DFT results

We ran DFT-r2SCAN on Pt₂Sb (C2/m, #12) and found that its resistivity–mean free path product along the worst axis is 20.3 ×10⁻¹⁶ Ω m².

When MnIrPtAl (I-4m2, #119) is calculated with DFT-r2SCAN, the resistivity–mean free path product along the worst axis is 31.6 ×10⁻¹⁶ Ω m².

We ran DFT-r2SCAN on ScHfPSe (R3m, #160) and found that its resistivity–mean free path product along the worst axis is 109 ×10⁻¹⁶ Ω m².

When LaRhIrAs2 (P4/nmm) is calculated with DFT-r2SCAN, the resistivity–mean free path product along the worst axis is 50.2 ×10⁻¹⁶ Ω m².